Simulation summary

an independent-particle absorption spectrum (r2SCAN, shifted to HSE06's gap) gives LiLuGe<sub>2</sub>O<sub>6</sub> (P-31c, no. 163) (gap: HSE06, wavelength: 589, thickness: 500) a ν<sub>d</sub> of 58.6.